Crystal  Space group  Theory  DOS at the Fermi level [per eV per atom]
Ag4Sn  I4/m  r²SCAN  0.26
V3Sn  Pm-3n  r²SCAN  0.18
Pd6SbTe2  I4mm  r²SCAN  0.45
ZrFe5Si3  P4/mmm  r²SCAN  0.42
Fe3Se4  C2/m  r²SCAN  0.43
BaIrSb2  Cmcm  r2SCAN+rVV10  0.37
MgPd2Au6  P42/mnm  r²SCAN  0.26
La4GeCBi  Cmcm  r²SCAN  0.48
TiPdZnIn  F-43m  r²SCAN  0.49
BaPtSb  P-6m2  r2SCAN+rVV10  0.60
Sc4Cr2In3C3  C2/c  r²SCAN  0.32
Mg8Sn2Bi  C2/m  r²SCAN  0.29